Computed values

| compound | space group | theory | remark | result |
|---|---|---|---|---|
| Dy2Zr2O7 | Fd-3m | r²SCAN | 4f moments left out | net magnetic moment 0.00 μB/formula unit |
| intermetallic Ti5Mo2Rh | Pbam | r²SCAN | - | magnetic moment per formula unit 1.14 μB |
| ScTiRh | P4/nmm | r²SCAN | - | magnetic moment per formula unit 0.7 μB |
| Sr4Ga3Ge | Pmm2 | r2SCAN+rVV10 | - | net magnetic moment per formula unit 0.00 μB |
| potassium copper manganese nitride KCuMnN2 | P-4m2 | GGA-PBEsol | another spin order may be lower | magnetic moment 2.91 μB/formula unit |
| Cd5P2I4 | Pm | r2SCAN+rVV10 | - | magnetic moment 0.00 μB/formula unit |
| (H3O)HS2O3Cl4 | P21 | r2SCAN+D4 | - | net moment 0.00 μB per formula unit |
| L12 Ni3Fe | Pm-3m | revPBE | - | magnetic moment per formula unit 4.88 μB |
| mercury fluoride HgF2 | Pnma | r2SCAN+D4 | - | total magnetic moment 0.00 μB/formula unit |
| yttrium iron germanide YFe4Ge2 | Pnnm | r²SCAN | - | magnetic moment per formula unit 9.82 μB |
| nickel tantalum oxide NiTa2O6 | P-42_1m | rMGGAC | another spin order may be lower | net magnetic moment per formula unit 2.00 μB |
| CrCoGe | P63/mmc | WC | other calculations of this phase find no net moment | magnetic moment per formula unit 2.21 μB |
| samarium sulfide SmS2 | Pbcm | HSE06+D3(BJ) | another spin order may be lower | net moment 4.75 μB per formula unit |
| sodium calcium copper antimonide NaCaCu2Sb4 | P4mm | GGA-PBEsol | - | magnetic moment per formula unit 0.00 μB |
| RbNdS2 | R-3m | HSE06 | other calculations of this phase find no net moment | magnetic moment 3.0 μB per formula unit |
| TiSTe | P-6m2 | r2SCAN+rVV10 | - | net magnetic moment 0.05 μB/formula unit |
| Ni8HgCdZn5Al2 | I4mm | r²SCAN | - | magnetic moment 0.00 μB/formula unit |
| CsAuPaTe3 | Cmcm | r2SCAN+rVV10 | - | total spin moment 0.00 μB per formula unit |
| CdGeN2 | I-42d | r²SCAN | - | net magnetic moment 0.00 μB/formula unit |
| CaMn2NAs | Cmcm | HSE06 | doubtful: it relaxed to a cell whose proportions differ from the given one's by over 8% | total magnetic moment per formula unit 0.00 μB |
| Co2Si | Pnma | r²SCAN | - | net magnetic moment 1.46 μB/formula unit |
| double perovskite Ba2ScNbO6 | - | HSE06+D3 | - | net magnetic moment 0.00 μB/formula unit |
| iron cobalt germanide Fe12CoGe3 | Pm-3m | r²SCAN | - | net magnetic moment per formula unit 32.88 μB |
| CdNiFe4O8 | R3m | r2SCAN+U | - | total magnetic moment 12.00 μB per formula unit |